First-principles data

When amorphous Si76N24 at 2.463 g/cm³ is calculated with r²SCAN+rVV10 (remark: a learned potential made the glass), the Cahill-Pohl minimum thermal conductivity at 300 K is 1.2 W/(m K), the Cahill-Pohl minimum thermal conductivity at high temperature is 1.5 W/(m K), the longitudinal speed of sound is 8.33 km/s and the transverse speed of sound is 4.87 km/s.

When Pt$_2$PdV [I4/mmm, #139] is calculated with r2SCAN meta-GGA, the states at the Fermi level is 0.67 per eV per atom.

When a neutral B vacancy defect (v$_\text{B}$) (6-fold site) in Ir$_2$B$_3$ [P6$_3$/mmc, #194] (70-atom host supercell, Ir-rich regime) is calculated with r2SCAN meta-GGA, the formation energy is -0.51 eV.

When Ga$_3$CoY$_3$Ge$_2$ [P$\bar{6}$2m, #189] is calculated with r2SCAN meta-GGA, the field gradient Vzz (Ga) is -9.07 ×10²¹ V/m², the field gradient's asymmetry (Ga) is 0.01, the quadrupole coupling size (Ga) is 37.5 MHz, the highest NQR line (Ga) is 18.8 MHz, the field gradient Vzz (Ge) is -11.8 ×10²¹ V/m² and the field gradient's asymmetry (Ge) is 0.00.

When a Fm$\bar{3}$m Pt(100)/Pnma NiGe(001) junction is calculated with r²SCAN+rVV10, the work of separation is 4.04 J/m², the shortest distance across is 2.36 Å and the contact potential is 1.26 eV.

When CrMgO$_4$ (110) [C2/m, #12] (top layer O, then O and Mg) is calculated with r2SCAN meta-GGA, the outer atoms move out from slab middle (O) is -0.10 Å.

We ran r²SCAN+rVV10 on In$_4$Ce$_3$Ge [I4/mcm, #140] and found that its density is 7.35 g/cm³, its energy above competing phases is 4 meV/atom, its cohesive energy is 4.10 eV/atom and its states at Fermi level is 0.92 per eV per atom.

We ran r2SCAN meta-GGA on Hf$_5$Sc [P$\bar{6}$2m, #189] and found that its interband ε2 (0.5 eV) is 30, its interband ε2 (0.75 eV) is 36, its interband ε2 (1 eV) is 43, its interband ε2 (1.25 eV) is 30, its interband ε2 (1.5 eV) is 23 and its interband ε2 (2 eV) is 22.

We ran r2SCAN meta-GGA on RuTbBa$_2$O$_6$ [Fm$\bar{3}$m, #225] and found that its formation energy is -2.75 eV per atom.

When V2MoZrN4 [P-6m2] is calculated with HSE06 hybrid DFT, the volume is 9.7 Å³ per atom.

When Os$_3$La$_2$B$_5$ [C2, #5] is calculated with r²SCAN+rVV10, the net magnetic moment is 0.00 μB per atom.

We ran HSE06 hybrid DFT on HfCa$_6$S$_8$ [Fm$\bar{3}$m, #225] and found that its calculated least direct gap is 3.30 eV, its density is 3.10 g/cm³ and its energy above competing phases is -8 meV/atom.